Compound; Symmetry; Method; Result
trigonal PbLa2Br2; P-3m1; r2SCAN+rVV10; "monolayer electron affinity 3.72 eV; single-layer thickness (outermost atoms, center to center) 7.04 angstrom; relaxation strain of the exfoliated layer -1.1 %; bulk interlayer spacing 9.54 angstrom; d_min (interlayer, atom to atom) 3.77 angstrom"
monoclinic PdH2S4O14; P2_1/c; r2SCAN+rVV10; "monolayer electron affinity 5.56 eV; monolayer total magnetic moment 2 μB per formula unit; single-layer thickness (outermost atoms, center to center) 6.65 angstrom; bulk interlayer spacing 8.19 angstrom; d_min (interlayer, atom to atom) 1.57 angstrom"